SnBiSe3 [#11]
functional: PET-OMat-S (machine-learned potential)
unit cell volume (Z = 2): 301.3 Å³

NbCu [#166]
functional: DFT-PBE
cell volume V (hexagonal axes): 93.65 Å³
number of atoms in the cell: 6

cesium hexafluoroaurate(V) [#216]
functional: DFT-r2SCAN
unit cell volume: 755.5 Å³
number of formula units Z: 4

NaFeTi3O8 [Cm]
functional: r2SCAN+U
volume of the conventional unit cell (26 atoms): 291.2 Å³
volume per atom: 11.20 Å³

Mn4Pt5 [I4/mmm]
functional: DFT-r2SCAN
remark: not the ground state
volume of the unit cell (Z = 2): 271.1 Å³
volume per atom: 15.06 Å³

CdIn31P31Te [R3m]
functional: r2SCAN+rVV10
conventional cell volume (hexagonal axes, Z = 3): 4944 Å³

Pb2ZrSnO6 [P4mm]
functional: MACE-MPA-0 (machine-learned potential)
cell volume (10 atoms): 147.1 Å³

ordered NbW0.5Mo0.5 [#25]
functional: PET-MAD-S 1.6 (machine-learned potential)
unit cell volume: 135.5 Å³
number of atoms in the cell: 8

silver aluminum disulfide [#156]
functional: DFT-r2SCAN
unit cell volume: 73.40 Å³
number of formula units Z: 1

Pb2Hg3SeTe4 [#71]
functional: DFT-r2SCAN
unit cell volume (Z = 2): 599.6 Å³
volume per atom: 29.98 Å³

indium gallium zinc oxide [#160]
functional: PET-MAD-S 1.6 (machine-learned potential)
cell volume (hexagonal axes, Z = 3): 244.3 Å³

KAgAu2Se2 [#152]
functional: DFT-HSE06
volume of the conventional unit cell: 563.8 Å³
number of formula units Z: 3
volume per atom: 31.32 Å³

LaRu3Si2 [P6/mmm]
functional: DFT-PBEsol
cell volume V: 97.97 Å³
number of formula units Z: 1

K2AgGaF6 [#225]
functional: DFT-r2SCAN
cell volume (40 atoms): 616.0 Å³

ordered AgAl0.5Ga0.5Se2 [#82]
functional: DFT-PBEsol
cell volume: 387.0 Å³
number of atoms in the cell: 16
volume per atom: 24.19 Å³

Hf2VC3 [#12]
functional: DFT-PBE
conventional cell volume: 274.9 Å³
number of atoms in the cell: 24

HfSSe [P3m1]
functional: optB88-vdW
unit cell volume (Z = 1): 71.78 Å³
volume per atom: 23.93 Å³

Mg8CdMo15O32 [#8]
functional: r2SCAN+U
cell volume (Z = 2): 1357 Å³

Zn2InAl3O8 [#8]
functional: PBEsol+D3(BJ)
conventional cell volume: 291.1 Å³
number of formula units Z: 2

MnP-type PdSi [Pnma]
functional: SevenNet-l3i5 (machine-learned potential)
volume of the conventional unit cell (Z = 4): 121.1 Å³

wurtzite aluminium nitride [#186]
functional: WC
cell volume: 42.10 Å³
number of atoms in the cell: 4
volume per atom: 10.52 Å³

Y2O2Se [I4/mmm]
functional: DFT-PBEsol
unit cell volume: 171.6 Å³
number of formula units Z: 2

RbTlS2 [#187]
functional: DFT-HSE06
unit-cell volume: 132.4 Å³
number of atoms in the cell: 4

SrCaY2F10 [I4/mmm]
functional: r2SCAN+rVV10
conventional cell volume: 745.4 Å³
number of formula units Z: 4

CaCoO3 [P-1]
functional: r2SCAN+U
unit cell volume (10 atoms): 113.3 Å³

CsMgP7 [#19]
functional: r2SCAN+rVV10
cell volume (36 atoms): 981.4 Å³

Ti2MoCN2 [#156]
functional: PET-OMat-S (machine-learned potential)
unit cell volume (Z = 1): 59.72 Å³

β-sodium ferrite
functional: r2SCANh
unit-cell volume (Z = 4): 214.7 Å³

C6H17BClN [P21]
functional: r2SCAN+rVV10
conventional cell volume (52 atoms): 404.6 Å³

WCo2Al3 [P4/mmm]
functional: DFT-PBEsol
cell volume V (Z = 1): 75.32 Å³

Ti3IrGa5 [P-62m]
functional: DFT (LDA)
unit cell volume (Z = 1): 135.1 Å³

Ca4MgTe3S2 [#44]
functional: DFT-r2SCAN
cell volume V: 555.0 Å³
number of formula units Z: 2